DFT results

With r²SCAN, we obtain for a (001) slab of Sr₄In₂N (space group No. 141) (In termination above Sr) a work function Φ of 3.1 eV.
With r²SCAN, we obtain for a (110) slab of Cu3Au-type Zr₃In (2 Zr termination above ZrIn) a work function Φ of 3.3 eV.
With r²SCAN, we obtain for a (110) slab of CuCr₂Se₄ (space group No. 227) (CuCrSe₂ termination above Se) a work function Φ of 5.5 eV.
With r²SCAN, we obtain for the (001) surface of Ca5Pt4Au (space group P4/mmm) (ending in Au over Ca) a work function Φ of 4.8 eV.
With r²SCAN, we obtain for a (041) slab of SrMg₃Si₃ (space group No. 63) (Sr termination above Mg) a work function Φ of 2.4 eV.
With DFT-LDA, we obtain for a (001) slab of rock-salt YSe (8.5 Å thick film) (remark: doubtful) a work function Φ of 3.0 eV.
Calculations on the (100) surface of Ba2CuN2 (space group I4/mmm) (4.0 Å film) with HSE yield a work function Φ of 1.6 eV.
Calculations on a (0001) slab of LiRh (space group No. 187) (a half-occupied layer of Li termination above Rh) with r²SCAN yield a work function Φ of 2.3 eV.
Calculations on a (310) slab of HfRh₃B (space group No. 221) with r²SCAN yield a work function Φ of 4.5 eV.
Calculations on a (221) slab of AgGa₃ (space group No. 221) with r2SCAN+rVV10 yield a work function Φ of 4.4 eV.
With HSE, we obtain for the (100) surface of Fe3Pt2Ni (space group C2/m) (19.2 Å film) a work function Φ of 4.8 eV.
Calculations on a (112̄1) slab of NdMgGa (space group No. 189) (MgGa termination above Nd) with r²SCAN yield a work function Φ of 3.6 eV.